Computed values

NaK3Cs2H4Cl2 (C2) by PET-MAD-S 1.6+D3(BJ) (machine-learned potential) => unit cell volume 712.3 Å³, number of formula units Z 2
La5In3 (P63/mcm) by GGA-PBE => volume of the conventional unit cell (16 atoms) 546.8 Å³, volume per atom 34.18 Å³
Rb2LaSb4O12F (C2/m) by r²SCAN+rVV10 => volume of the unit cell 1368 Å³, number of formula units Z 4
CaSr2BaSe2S2 (P2/m) by r²SCAN+D3(BJ)-ATM => unit cell volume 234.2 Å³, number of formula units Z 1
SiSn (Cm) by GGA-PBE => conventional cell volume (20 atoms) 548.8 Å³
sphalerite-type CdSe by bond-order (force field) => unit cell volume (8 atoms) 220.8 Å³
In2B3N3P2 (Cm) by r²SCAN => unit cell volume (20 atoms) 235.1 Å³
Cs2LiInCl6 (cesium lithium indium chloride) (P-3m1) by r²SCAN => volume of the conventional unit cell 290.7 Å³, number of atoms in the cell 10
OsNi3B4 (osmium nickel boride) (Pm) by PET-OMat-S (machine-learned potential) => cell volume 68.93 Å³, number of atoms in the cell 8, volume per atom 8.617 Å³
Sc2I3Br3 (R3) by SevenNet-0+D3(BJ) (machine-learned potential) => cell volume (hexagonal axes) 825.8 Å³, number of formula units Z 3
Al4In2As3P3 (P3m1) by PET-OMAD-S+D3(BJ) (machine-learned potential) => volume of the conventional unit cell (12 atoms) 271.3 Å³
intermetallic Mn3Pt (Pm-3m) by optB86b-vdW => cell volume 47.22 Å³, number of atoms in the cell 4, volume per atom 11.80 Å³
beta-SiC by Tersoff (force field) => conventional cell volume 82.84 Å³, number of formula units Z 4
BiSc6As2Te3 (C2/m) by r²SCAN => volume of the conventional unit cell (24 atoms) 579.1 Å³, volume per atom 24.13 Å³
Ca2Zn3Ge (calcium zinc germanide) (Pmc21) by r²SCAN => unit cell volume 245.3 Å³, number of atoms in the cell 12
L12 Al3Dy by r²SCAN => volume of the conventional unit cell (4 atoms) 75.80 Å³
Sn2SeTe (P4/mmm) by GGA-PBEsol => conventional cell volume 115.4 Å³, number of formula units Z 1
Mg2Hg3ZnS6 (magnesium mercury zinc sulfide) (P3m1) by MACE-MPA-0+D3(BJ) (machine-learned potential) => unit cell volume 284.2 Å³, number of atoms in the cell 12
intermetallic Hf2VCo (Fm-3m) by r²SCAN => unit cell volume 276.0 Å³, number of atoms in the cell 16
Ba2Bi2O5 (P21/m) by r²SCAN+U => conventional cell volume (Z = 2) 387.7 Å³, volume per atom 21.54 Å³
K3Cu3Nb2S8 (potassium copper niobium sulfide) (C2/c) by r²SCAN+rVV10 => volume of the unit cell (Z = 4) 1556 Å³, volume per atom 24.31 Å³
ZnO (F-43m) by r²SCAN => unit cell volume 95.06 Å³, number of formula units Z 4
CuBiSe2 (copper bismuth selenide) (Pmmn) by PBE+D3(BJ) => unit-cell volume 184.0 Å³, number of atoms in the cell 8
α-Ge3N4 by GGA-PBEsol => conventional cell volume 348.2 Å³, number of atoms in the cell 28, volume per atom 12.44 Å³
NaPb3Cl7 (sodium lead chloride) (Cmcm) by r²SCAN+rVV10 => volume of the conventional unit cell (44 atoms) 1268 Å³
Pb5S2I6 (C2/m) by vdW-DF2 => conventional cell volume 1070 Å³, number of atoms in the cell 26
ScGaAl2N4 (scandium gallium aluminum nitride) (P3m1) by PET-OMat-S (machine-learned potential) => conventional cell volume 95.08 Å³, number of atoms in the cell 8
LiVF3 (lithium vanadium fluoride) (Fddd) by r²SCAN+rVV10 => cell volume V 853.6 Å³, number of formula units Z 16
NbMoN2 (R-3m) by PET-OMat-S (machine-learned potential) => unit cell volume (hexagonal axes) 126.8 Å³, number of formula units Z 3
intermetallic TaNi (Cmcm) by PET-OMat-S (machine-learned potential) => unit cell volume 116.3 Å³, number of atoms in the cell 8
TlCr3V2Se8 (thallium chromium vanadium selenide) (C2/m) by r²SCAN => unit cell volume (28 atoms) 598.9 Å³
HfTi3P2 (hafnium titanium phosphide) (I4mm) by BLYP => volume of the conventional unit cell 193.9 Å³, number of formula units Z 2, volume per atom 16.16 Å³